Simulation summary

Calculations on SrAu2Si2 (I4/mmm) (lattice parameters set to LaAu2Si2 values) with DFT-HSE06 yield a frequency of the lowest Γ-point optical mode (negative values denote imaginary frequencies) of 51.18 cm⁻¹. With DFT-PBEsol, we obtain for La2InSi (Fm-3m) a frequency of the lowest Γ-point optical mode (negative values denote imaginary frequencies) of 112.0 cm⁻¹.